Simulation summary

With DFT (PBE), we obtain for Tb2CuAuZn2 [Pmc21] a compression modulus of 80 GPa. Calculations on orthorhombic LaBi₃O₂S₄ [Pmma] with DFT (PBE) yield a mean atomic volume of 23.0 A^3/atom. With DFT (PBEsol), we obtain for KZn(SO4)Cl [P4/n] a mean atomic volume of 16.9 A^3/atom. Calculations on trigonal AlBNP [P3m1] (-0.5% uniaxial strain along [1-100]) with DFT (PBEsol) yield a unit-cell parameter a of 3.144 angstrom, a cell length c of 5.309 angstrom, a density of 3.015 g/cm³, an average nearest-neighbor distance ⟨d_NN⟩ of 1.764 angstrom, a min. B–1NN distance of 1.593 angstrom and a longest B bond length in the first coordination shell of 1.593 angstrom. With a fit to the RPA's screening (on r2SCAN's bands), we obtain for hexagonal InGaS₂ [P6₃mc] a range-separation parameter μ of 1.22 Å⁻¹. With r2SCAN meta-GGA, we obtain for KNi2Ge2 [I4/mmm] a density of 4.95 g/cm³, a decomposition energy ΔE_d (compound minus competing phases) of 104 meV atom⁻¹, an E_coh of 3.75 eV atom⁻¹ and a total density of states (TDOS) at E_F of 0.52 per eV per atom. Calculations on Li14In5 [R-3m] with DFT (PBE) yield a ΔH_f of -0.26 eV atom⁻¹. Calculations on tetragonal TiTaGe₂ [P4mm] with DFT (PBE) yield a ΔH_f of -0.30 eV atom⁻¹.